With GGA-PBEsol, we obtain for ZrPtP (space group P-6m2) a conventional cell volume of 49.74 Å³ and a number of formula units Z of 1.
With r²SCAN, we obtain for P-Ti$_{3}$AlC a unit cell volume (5 atoms) of 72.54 Å³.
Calculations on ordered Cs$_{0.75}$Rb$_{0.25}$Cl (space group Im-3m) with rev-vdW-DF2 yield a unit cell volume of 539.9 Å³ and a number of atoms in the cell of 16.
With MS2, we obtain for Ni$_{2}$GeSi (space group Pmm2) a unit cell volume of 48.03 Å³ and a number of formula units Z of 1.
Calculations on Rb$_{2}$SnCl$_{6}$ (space group P-3m1) with SOGGA yield a conventional cell volume of 258.6 Å³ and a number of formula units Z of 1.
Calculations on Hf$_{3}$NbGa$_{2}$N$_{2}$ (space group P3m1) with HSE yield a unit cell volume of 120.4 Å³ and a number of atoms in the cell of 8.
With PET-MAD-S 1.6 (machine-learned potential), we obtain for RbHgCl$_{3}$ (space group Pm-3m) a volume of the unit cell (Z = 1) of 148.0 Å³.
With HSE, we obtain for Ba$_{2}$AcBiO$_{6}$ (space group Fm-3m) a volume of the unit cell of 715.6 Å³ and a number of formula units Z of 4.
Calculations on CuAgB$_{2}$Se$_{4}$ (space group I-4) with MACE-MPA-0 (machine-learned potential) yield a cell volume V of 297.8 Å³ and a number of formula units Z of 2.
With GGA-PBE, we obtain for BaPb$_{2}$F$_{6}$ (space group P-3m1) a unit cell volume (Z = 1) of 190.3 Å³.
With PET-OMat-S (machine-learned potential), we obtain for TaRuN$_{2}$ (space group P-6m2) a cell volume V of 42.71 Å³ and a number of atoms in the cell of 4.
Calculations on MoTi$_{3}$Si$_{2}$Ge$_{2}$ (space group Pmm2) with r²SCAN yield a volume of the conventional unit cell (Z = 1) of 123.0 Å³ and a volume per atom of 15.37 Å³.
Calculations on Sc3NiGa2Al3 (space group P-62m) with GGA-PBEsol yield a volume of the unit cell of 150.4 Å³, a number of atoms in the cell of 9 and a volume per atom of 16.71 Å³.
With GGA-PBE, we obtain for Sn2Ge5C (space group P3m1) a unit cell volume (8 atoms) of 191.6 Å³.
With r²SCAN, we obtain for Zr$_{2}$GaSi$_{2}$ (space group C2/c) a volume of the unit cell of 339.5 Å³ and a number of atoms in the cell of 20.
With GGA-PBEsol, we obtain for ordered CdS$_{0.4}$Se$_{0.4}$Te$_{0.2}$ (space group R3m) a unit cell volume (hexagonal axes, 30 atoms) of 834.6 Å³ and a volume per atom of 27.82 Å³.
Calculations on Zr$_{6}$Mo (space group R-3) with EAM (force field) yield a cell volume (hexagonal axes, Z = 3) of 455.2 Å³.
Calculations on BaZrSe$_{3}$ (space group I4/mcm) with r²SCAN yield a volume of the unit cell (20 atoms) of 569.3 Å³.
Calculations on BaCoSO (space group Cmcm) with CHGNet 0.3.0 (machine-learned potential) yield a cell volume V (Z = 4) of 322.8 Å³.
Calculations on SnGeSiSe$_{6}$ (space group P2) with GGA-PBEsol yield a cell volume V of 317.8 Å³ and a number of formula units Z of 1.
With HSE, we obtain for Fe3CoSn8 (space group P422) (remark: doubtful: the cell isn't fully relaxed) a unit cell volume (Z = 1) of 242.7 Å³ and a volume per atom of 20.23 Å³.
Calculations on Hf$_{3}$Si$_{2}$As$_{4}$ (space group Pmmn) with r²SCAN yield a cell volume V of 322.6 Å³, a number of atoms in the cell of 18 and a volume per atom of 17.92 Å³.
Calculations on Na3InI2Cl4 (space group P-1) with r²SCAN yield a cell volume of 295.1 Å³ and a number of atoms in the cell of 10.
With GGA-PBEsol, we obtain for NaSrHfNbO$_{6}$ (space group F-43m) a conventional cell volume of 523.8 Å³ and a number of formula units Z of 4.